Computed values

When PdSi2 in Fm-3m, no. 225 is calculated with r2SCAN, the unit cell volume is 191.8 Å³ and the number of formula units Z is 4.